r2SCAN+rVV10 run on a-Ge9As5Sb5Se81 (remark: a learned potential made the glass; this method failed its lab check; its conductivities tend to be low) finished: κAF at 600 K = 0.134 W/mK
r2SCAN+rVV10 run on amorphous 40In2O3·26.7Ga2O3·33.3SnO2 (remark: a learned potential made the glass; this method failed its lab check; its conductivities tend to be low) finished: κAF at 600 K = 0.903 W/mK
r2SCAN+rVV10 run on amorphous Si72Ba28 oxynitride with 40% N (remark: a learned potential made the glass; this method failed its lab check; its conductivities tend to be low) finished: κAF at 600 K = 0.834 W/mK
r2SCAN+rVV10 run on amorphous 41.8In2O3·58.2ZnO (remark: a learned potential made the glass; this method failed its lab check; its conductivities tend to be low) finished: κAF at 100 K = 0.458 W/mK, κAF at 150 K = 0.591 W/mK, κAF at 200 K = 0.681 W/mK, κAF at 250 K = 0.741 W/mK, κAF at 400 K = 0.830 W/mK, κAF at 500 K = 0.855 W/mK
r2SCAN+rVV10 run on amorphous Hf72Al28 oxynitride with 50% N (remark: a learned potential made the glass; this method failed its lab check; its conductivities tend to be low) finished: κAF at 100 K = 0.356 W/mK, κAF at 150 K = 0.492 W/mK, κAF at 200 K = 0.603 W/mK, κAF at 250 K = 0.690 W/mK, κAF at 400 K = 0.838 W/mK, κAF at 500 K = 0.887 W/mK
r2SCAN+rVV10 run on amorphous Si67P20Zr13 oxide (remark: a learned potential made the glass; this method failed its lab check; its conductivities tend to be low) finished: κAF at 100 K = 0.417 W/mK, κAF at 150 K = 0.561 W/mK, κAF at 200 K = 0.659 W/mK, κAF at 250 K = 0.729 W/mK, κAF at 400 K = 0.856 W/mK, κAF at 500 K = 0.904 W/mK
r2SCAN+rVV10 run on amorphous 42.9La2O3·57.1HfO2 (remark: a learned potential made the glass; this method failed its lab check; its conductivities tend to be low) finished: κAF at 600 K = 0.835 W/mK
r2SCAN+rVV10 run on a-Sn13Ge18Sb6Se63 (remark: a learned potential made the glass; this method failed its lab check; its conductivities tend to be low) finished: κAF at 100 K = 0.141 W/mK, κAF at 150 K = 0.150 W/mK, κAF at 200 K = 0.154 W/mK, κAF at 250 K = 0.156 W/mK, κAF at 400 K = 0.158 W/mK, κAF at 500 K = 0.158 W/mK
r2SCAN+rVV10 run on amorphous 39.9Al2O3·40.6TiO2·19.6HfO2 (remark: a learned potential made the glass; this method failed its lab check; its conductivities tend to be low) finished: κAF at 600 K = 1.48 W/mK
r2SCAN+rVV10 run on a-As48Se52 (remark: a learned potential made the glass; this method failed its lab check; its conductivities tend to be low) finished: κAF at 100 K = 0.137 W/mK, κAF at 150 K = 0.146 W/mK, κAF at 200 K = 0.151 W/mK, κAF at 250 K = 0.153 W/mK, κAF at 400 K = 0.155 W/mK, κAF at 500 K = 0.156 W/mK
r2SCAN+rVV10 run on amorphous 71.8HfO2·28.2Ta2O5 (remark: a learned potential made the glass; this method failed its lab check; its conductivities tend to be low) finished: κAF at 600 K = 0.858 W/mK
r2SCAN+rVV10 run on amorphous 43.7Al2O3·41.3SiO2·15.1P2O5 (remark: a learned potential made the glass; this method failed its lab check; its conductivities tend to be low) finished: κAF at 100 K = 0.454 W/mK, κAF at 150 K = 0.656 W/mK, κAF at 200 K = 0.802 W/mK, κAF at 250 K = 0.910 W/mK, κAF at 400 K = 1.10 W/mK, κAF at 500 K = 1.16 W/mK